DFT results

1. Ca3Ni7Si2 (R-3m): r²SCAN unit-cell volume (hexagonal axes, Z = 3) 525.2 Å³
2. Ge5Te6 (R-3m): r²SCAN+rVV10 unit-cell volume (hexagonal axes, Z = 3) 890.0 Å³
3. marcasite-type CoSb<sub>2</sub>: GGA-PBE unit-cell volume 122.6 Å³, number of atoms in the cell 6
4. HfCu<sub>4</sub>Te<sub>4</sub> (I-42m): r²SCAN unit-cell volume 443.9 Å³, number of atoms in the cell 18, volume per atom 24.66 Å³